At the r2SCAN level, LaPd₃Al₂ (#191) shows a shear modulus of 55.6 GPa, a Young's modulus of 145 GPa, a Poisson ratio of 0.30, a density of 7.75 g/cm³, a hydrostatic bulk modulus of 123 GPa and a universal anisotropy index of 0.03.
According to SevenNet-0 (machine-learned potential), TiIr₅ (#65) has a volume of 15 Å³ per atom.